Simulation summary

When an O self-interstitial (O_i) in barium pentatitanate (space group P21/c) (Δμ at the growth limit of lowest defect ΔH_f) is calculated with r2SCAN with HSE06 band edges (remark: further charges may be stable), the charge-state +4 formation energy (E_F at the VB maximum) is -2.50 eV, the charge-state +3 formation energy (E_F at the VB maximum) is -1.66 eV, the charge-state +2 formation energy (E_F at the VB maximum) is -0.32 eV, the charge-state +1 formation energy (E_F at the VB maximum) is 1.00 eV, the charge-state 0 formation energy (E_F at the VB maximum) is 2.29 eV and the charge-state -1 formation energy (E_F at the VB maximum) is 5.31 eV.
When Se on Br's site in Pb2(BO3)Br (space group P321) (in the growth that favours it most) is calculated with r2SCAN with HSE06 band edges, the charge-state +3 formation energy (E_F at the VB maximum) is -0.35 eV, the charge-state +2 formation energy (E_F at the VB maximum) is 0.17 eV, the charge-state +1 formation energy (E_F at the VB maximum) is 0.36 eV, the charge-state 0 formation energy (E_F at the VB maximum) is 1.24 eV and the charge-state -1 formation energy (E_F at the VB maximum) is 2.58 eV.
We ran r2SCAN with HSE06 band edges on a Zr-on-Lu antisite (Zr_Lu) in Lu2 O5 Zr1 (space group Cmcm) (Δμ at the growth limit of lowest defect ΔH_f) (remark: further charges may be stable) and found that its charge-state +1 formation energy (E_F at the VB maximum) is -4.32 eV and its charge-state 0 formation energy (E_F at the VB maximum) is 0.68 eV.
We ran r2SCAN with HSE06 band edges on a Zr dopant on a Sc site (Zr_Sc) in S2 Sc2 Se1 (space group Immm) (Δμ at the growth limit of lowest defect ΔH_f) and found that its charge-state +1 formation energy (E_F at the VB maximum) is -1.44 eV, its charge-state 0 formation energy (E_F at the VB maximum) is 0.44 eV, its charge-state -1 formation energy (E_F at the VB maximum) is 2.56 eV and its charge-state -2 formation energy (E_F at the VB maximum) is 5.42 eV.
We ran r2SCAN+rVV10 with HSE06 band edges on a Sb dopant on a Sn site (Sb_Sn) in Hf1 S3 Sn1 (space group Pnma) (Δμ at the growth limit of lowest defect ΔH_f) (remark: further charges may be stable) and found that its charge-state +1 formation energy (E_F at the VB maximum) is -0.67 eV and its charge-state -1 formation energy (E_F at the VB maximum) is 2.45 eV.
We ran r2SCAN with HSE06 band edges on a P dopant on a Si site (P_Si) in α-strontium metasilicate (space group C2/c) (at (0, 0.83, 0.25), Wyckoff 4e, for the growth condition that minimizes the defect's E_f) and found that its charge-state +1 formation energy (E_F at the VB maximum) is -3.04 eV and its charge-state -1 formation energy (E_F at the VB maximum) is 6.66 eV.
When interstitial H (H_i) in Hg1 Se3 Zn2 (space group Cc) (Δμ at the growth limit of lowest defect ΔH_f) is calculated with r2SCAN+rVV10 with HSE06 band edges, the charge-state +1 formation energy (E_F at the VB maximum) is 0.63 eV, the charge-state 0 formation energy (E_F at the VB maximum) is 2.06 eV and the charge-state -1 formation energy (E_F at the VB maximum) is 3.75 eV.
We ran r2SCAN+rVV10 with HSE06 band edges on Zn vacancy in HgZnSe2 (space group Pna21) (in the growth that favours it most) and found that its charge-state +4 formation energy (E_F at the VB maximum) is 1.66 eV, its charge-state +3 formation energy (E_F at the VB maximum) is 1.36 eV, its charge-state +2 formation energy (E_F at the VB maximum) is 1.01 eV, its charge-state +1 formation energy (E_F at the VB maximum) is 1.54 eV, its charge-state 0 formation energy (E_F at the VB maximum) is 1.34 eV and its charge-state -1 formation energy (E_F at the VB maximum) is 1.79 eV.
We ran r2SCAN+rVV10 with HSE06 band edges on Sb on Al's site in InAl3Sb4 (space group P-43m) (in the growth that favours it most) and found that its charge-state +2 formation energy (E_F at the VB maximum) is 0.36 eV, its charge-state +1 formation energy (E_F at the VB maximum) is 0.77 eV, its charge-state 0 formation energy (E_F at the VB maximum) is 1.57 eV, its charge-state -1 formation energy (E_F at the VB maximum) is 3.13 eV and its charge-state -2 formation energy (E_F at the VB maximum) is 4.80 eV.
We ran r2SCAN with HSE06 band edges on a Ca-site vacancy (V_Ca) in Al2 Ca2 O9 Sn2 (space group Pbcn) (Δμ at the growth limit of lowest defect ΔH_f) and found that its charge-state +2 formation energy (E_F at the VB maximum) is 3.34 eV, its charge-state -1 formation energy (E_F at the VB maximum) is 5.78 eV and its charge-state -2 formation energy (E_F at the VB maximum) is 7.86 eV.
When a C dopant on an As site (C_As) in chalcopyrite cadmium germanium arsenide (space group I-42d) (Δμ at the growth limit of lowest defect ΔH_f) is calculated with r2SCAN+rVV10 with HSE06 band edges, the charge-state 0 formation energy (E_F at the VB maximum) is 2.75 eV and the charge-state -1 formation energy (E_F at the VB maximum) is 2.77 eV.
We ran r2SCAN with HSE06 band edges on Cr on Cu's site in 2H-CuInO2 (space group P63/mmc) (in the growth that favours it most) and found that its charge-state +2 formation energy (E_F at the VB maximum) is 3.11 eV, its charge-state +1 formation energy (E_F at the VB maximum) is 2.52 eV and its charge-state 0 formation energy (E_F at the VB maximum) is 3.72 eV.
When a La dopant on a Ca site (La_Ca) in B2 Ca1 O6 Si1 (space group R-3) (Δμ at the growth limit of lowest defect ΔH_f) is calculated with r2SCAN with HSE06 band edges, the charge-state +1 formation energy (E_F at the VB maximum) is -3.72 eV, the charge-state 0 formation energy (E_F at the VB maximum) is 2.80 eV, the charge-state -1 formation energy (E_F at the VB maximum) is 9.55 eV, the charge-state -2 formation energy (E_F at the VB maximum) is 16.76 eV and the charge-state -3 formation energy (E_F at the VB maximum) is 24.26 eV.
We ran r2SCAN with HSE06 band edges on an O-site vacancy (V_O) in In2 Mo1 O6 (space group P42/mnm) (Wyckoff position 4f (0.28, 0.28, 0), growth conditions most favorable for the defect) (remark: further charges may be stable) and found that its charge-state +2 formation energy (E_F at the VB maximum) is -3.73 eV and its charge-state +1 formation energy (E_F at the VB maximum) is -1.73 eV.
When interstitial H (H_i) in Ga2 S2 Te1 (space group Cc) (Δμ at the growth limit of lowest defect ΔH_f) is calculated with r2SCAN+rVV10 with HSE06 band edges, the charge-state +1 formation energy (E_F at the VB maximum) is -0.15 eV and the charge-state -1 formation energy (E_F at the VB maximum) is 2.95 eV.
We ran r2SCAN with HSE06 band edges on a Cu-on-Ti antisite (Cu_Ti) in Cu2 Se3 Ti1 (space group C2/m) (Δμ at the growth limit of lowest defect ΔH_f) (remark: further charges may be stable) and found that its charge-state -1 formation energy (E_F at the VB maximum) is 1.50 eV and its charge-state -2 formation energy (E_F at the VB maximum) is 2.19 eV.
We ran r2SCAN+rVV10 with HSE06 band edges on a Cu-on-La antisite (Cu_La) in Cu1 La3 Se7 Si1 (space group P63) (Δμ at the growth limit of lowest defect ΔH_f) and found that its charge-state -1 formation energy (E_F at the VB maximum) is 2.56 eV and its charge-state -2 formation energy (E_F at the VB maximum) is 3.37 eV.
We ran r2SCAN with HSE06 band edges on Si on Al's site in AgZn2AlS4 (space group I-42m) (in the growth that favours it most) and found that its charge-state +1 formation energy (E_F at the VB maximum) is -1.13 eV and its charge-state -1 formation energy (E_F at the VB maximum) is 4.86 eV.
We ran r2SCAN with HSE06 band edges on a Si-on-Ti antisite (Si_Ti) in La2 O9 Si1 Ti2 (space group C2/m) (at (0, 0.24, 0), Wyckoff 4g, synthesis conditions most conducive to this defect) and found that its charge-state 0 formation energy (E_F at the VB maximum) is 0.41 eV.
We ran r2SCAN with HSE06 band edges on Co on Li's site in ferroelectric LiNbO3 (space group R3c) (in the growth that favours it most) (remark: further charges may be stable) and found that its charge-state +4 formation energy (E_F at the VB maximum) is -8.43 eV, its charge-state +3 formation energy (E_F at the VB maximum) is -7.47 eV, its charge-state +2 formation energy (E_F at the VB maximum) is -5.99 eV, its charge-state +1 formation energy (E_F at the VB maximum) is -3.28 eV and its charge-state 0 formation energy (E_F at the VB maximum) is 0.58 eV.
We ran r2SCAN with HSE06 band edges on a Si dopant on a B site (Si_B) in silver orthoborate (space group R-3c) (chemical potential limit: equilibrium with host decomposition phases) and found that its charge-state +1 formation energy (E_F at the VB maximum) is 1.69 eV, its charge-state 0 formation energy (E_F at the VB maximum) is 3.68 eV and its charge-state -1 formation energy (E_F at the VB maximum) is 4.95 eV.
When N on O's site in γ-Ca2SiO4 (space group Pnma) (site 4c at 0.41 0.25 0.25, in the growth that favours it most) is calculated with r2SCAN with HSE06 band edges, the charge-state +1 formation energy (E_F at the VB maximum) is 1.06 eV, the charge-state 0 formation energy (E_F at the VB maximum) is 2.18 eV and the charge-state -1 formation energy (E_F at the VB maximum) is 5.01 eV.
We ran r2SCAN+rVV10 with HSE06 band edges on a Te-site vacancy (V_Te) in Cd2 Se1 Te2 Zn1 (space group Cmc21) (Δμ at the growth limit of lowest defect ΔH_f) and found that its charge-state +2 formation energy (E_F at the VB maximum) is 0.19 eV, its charge-state 0 formation energy (E_F at the VB maximum) is 1.55 eV, its charge-state -1 formation energy (E_F at the VB maximum) is 3.54 eV and its charge-state -2 formation energy (E_F at the VB maximum) is 5.11 eV.
We ran r2SCAN+rVV10 with HSE06 band edges on a Se-on-Te antisite (Se_Te) in ordered ZnTe0.5Se0.5 (space group I-42d) (Δμ at the growth limit of lowest defect ΔH_f) and found that its charge-state 0 formation energy (E_F at the VB maximum) is 0.03 eV.